AsP$_{3}$ [Pm] by r²SCAN+rVV10 -> volume 21.1 Å³ per atom
Mg$_{2}$Ga$_{2}$S$_{5}$ [P$\bar{3}$m1] by r²SCAN+rVV10 -> rms displacement at 298 K (Mg, c) 0.107 Å, rms displacement at 298 K (Mg, perpendicular to c) 0.103 Å, rms displacement at 298 K (Ga, c) 0.099 Å, rms displacement at 298 K (Ga, perpendicular to c) 0.093 Å, rms displacement at 298 K (S, c) 0.096 Å, rms displacement at 298 K (S, perpendicular to c) 0.095 Å